Simulation summary

Hf2SiO (P63/mmc) was studied in DFT (r2SCAN), where its unit cell volume (Z = 2) equals 116.0 Å³.

Co2PtSi6 (Immm, No. 71) was studied in SevenNet-l3i5 (machine-learned potential), where its unit cell volume equals 247.1 Å³ and its number of formula units Z equals 2.

Ho3HgN (Cmcm) was studied in DFT (r2SCAN), where its unit cell volume (Z = 4) equals 432.0 Å³.

Within DFT-PBEsol, Co4AsP3S4 (Cm) is found to have a unit cell volume of 320.3 Å³, a number of atoms in the cell of 24 and a volume per atom of 13.35 Å³.

In2PSb (P4/mmm) was studied in PET-MAD-S 1.6 (machine-learned potential), where its unit cell volume (4 atoms) equals 98.47 Å³.

GaB4P4Sb (I-4, No. 82) was studied in hybrid DFT (HSE06), where its unit cell volume equals 282.9 Å³ and its number of atoms in the cell equals 20.

Within DFT (r2SCAN), TiGe2F9 (P-1, No. 2) is found to have a unit cell volume of 817.4 Å³ and a number of formula units Z of 4.

Within PET-OMat-S (machine-learned potential), Hg4Zn4S7Se (P3m1, No. 156) is found to have a unit cell volume of 382.5 Å³ and a number of formula units Z of 1.

Within r2SCAN+D3(BJ), BiIn2SbTe6 (Pm, No. 6) is found to have a unit cell volume (10 atoms) of 326.5 Å³ and a volume per atom of 32.65 Å³.

Within DFT (r2SCAN), Mn2BiS (C2/m) is found to have a unit cell volume of 166.0 Å³, a number of formula units Z of 2 and a volume per atom of 20.75 Å³.

Within LDA+U, LiVO2 (P63/mmc) is found to have a unit cell volume of 63.49 Å³ and a number of formula units Z of 2.

Ti3Zn (Pm-3n, No. 223) was studied in PBEsol+SOC, where its unit cell volume (Z = 2) equals 123.9 Å³.

BaSiP2 (C2/c, No. 15) was studied in DFT (r2SCAN), where its unit cell volume (Z = 16) equals 1590 Å³.

MgHgI4 (P21/m, No. 11) was studied in PET-MAD-S 1.6+D3(BJ) (machine-learned potential), where its unit cell volume equals 481.1 Å³, its number of formula units Z equals 2 and its volume per atom equals 40.09 Å³.

Within r2SCAN+U, NiVO3 (Cmcm) is found to have a unit cell volume (20 atoms) of 274.2 Å³.

Within PET-OMAD-S (machine-learned potential), Cu2Au3Sn (P1) (remark: doubtful: the cells may differ in a second way, such as a distortion that only some of them made, so their differences needn't come from the stated change) is found to have a unit cell volume of 97.19 Å³ and a number of atoms in the cell of 6.